| Compound | Space group | Functional | Result |
|---|---|---|---|
| KAgC2 | P4/mmm | optB88-vdW | cell volume V (Z = 1) 95.15 Å³; volume per atom 23.79 Å³ |
| brannerite-type zinc metavanadate | - | r2SCAN+rVV10 | unit cell volume 193.9 Å³; number of formula units Z 2; volume per atom 10.77 Å³ |
| Ba2TaO4 | I4/mmm | r2SCAN | unit cell volume (14 atoms) 224.1 Å³ |
| beta-InSe | P63/mmc | SevenNet-l3i5+D3(BJ) (machine-learned potential) | volume of the conventional unit cell (Z = 4) 239.2 Å³ |